Q: What does r²SCAN give for Lu3Ti2Pt3 (space group P63/mcm)?
A: The volume of the unit cell is 314.9 Å³ and the number of atoms in the cell is 16.

Q: What does HSE06 give for Ta4CN (space group P-3m1)?
A: The volume of the unit cell (Z = 1) is 80.98 Å³ and the volume per atom is 13.50 Å³.

Q: What does r2SCAN+U give for K3ThU2O9 (space group P3m1)?
A: The volume of the unit cell is 249.3 Å³ and the number of atoms in the cell is 15.

Q: What does HSE06 give for Cr2B9P13 (space group R3m)?
A: The volume of the unit cell (hexagonal axes) is 875.5 Å³, the number of formula units Z is 3 and the volume per atom is 12.16 Å³.

Q: What does r2SCAN-L give for CsPbI2Br (space group Pnma)?
A: The volume of the unit cell (Z = 4) is 914.6 Å³.

Q: What does rev-vdW-DF2 give for PbGe3Se4 (space group Pm)?
A: The volume of the unit cell (Z = 1) is 199.3 Å³ and the volume per atom is 24.91 Å³.

Task: estimate the SevenNet-0 (machine-learned potential) result for Ca2PbH6 (space group P-3m1).
Answer: volume of the unit cell 120.2 Å³ and number of atoms in the cell 9

Task: estimate the BLYP result for boron monophosphide (space group P42/mnm).
Answer: volume of the unit cell 102.5 Å³ and number of atoms in the cell 8

Q: What does vdW-DF-cx give for PdO2F2 (space group P-1)?
A: The volume of the unit cell is 131.1 Å³ and the number of formula units Z is 2.

Q: What does r²SCAN give for Ba2PbBi2 (space group Cmc21)?
A: The volume of the unit cell (Z = 4) is 830.2 Å³ and the volume per atom is 41.51 Å³.

Q: What does PET-OMat-S (machine-learned potential) give for cubic NaGeI3?
A: The volume of the unit cell (Z = 1) is 208.2 Å³.

Task: estimate the PET-OMat-S (machine-learned potential) result for Tl2TeCl4Br2 (space group I4/mmm).
Answer: volume of the unit cell (Z = 2) 588.6 Å³

Task: estimate the mBEEF result for ZrCuSi2 (space group P4/nmm).
Answer: volume of the unit cell (8 atoms) 122.1 Å³ and volume per atom 15.26 Å³

Task: estimate the GGA-PBEsol result for Cu2MnSn (space group Cmcm).
Answer: volume of the unit cell 227.5 Å³ and number of formula units Z 4

Task: estimate the HSE06 result for strontium carbonate (space group R32).
Answer: volume of the unit cell (hexagonal axes, 15 atoms) 219.3 Å³

Task: estimate the GGA-PBE result for Hf3Ge2O10 (space group P-1).
Answer: volume of the unit cell (15 atoms) 169.0 Å³

Task: estimate the MACE-MPA-0 (machine-learned potential) result for LaIrGe3 (space group I4mm).
Answer: volume of the unit cell (Z = 2) 203.1 Å³

Task: estimate the r2SCAN+rVV10 result for Be3Bi2P4 (space group P21212).
Answer: volume of the unit cell (Z = 2) 361.4 Å³ and volume per atom 20.08 Å³

Task: estimate the SevenNet-l3i5 (machine-learned potential) result for YSc2GaN (space group P4/mmm).
Answer: volume of the unit cell (5 atoms) 93.46 Å³

Q: What does r2SCAN+rVV10 give for PbCaZr2O6 (space group Cmmm)?
A: The volume of the unit cell is 272.0 Å³ and the number of atoms in the cell is 20.

Q: What does r²SCAN give for InGa3PSb3 (space group Pmm2)?
A: The volume of the unit cell (8 atoms) is 223.8 Å³.

Task: estimate the r²SCAN result for Zr3Ta2AlC2 (space group P3m1).
Answer: volume of the unit cell (8 atoms) 132.7 Å³ and volume per atom 16.58 Å³

Task: estimate the SevenNet-0 (machine-learned potential) result for Mn3Sn (space group Pm-3n) (remark: not the ground state).
Answer: volume of the unit cell 112.5 Å³ and number of formula units Z 2

Q: What does r2SCAN+U give for MnCr3O8 (space group Cmc21)?
A: The volume of the unit cell is 499.2 Å³ and the number of atoms in the cell is 48.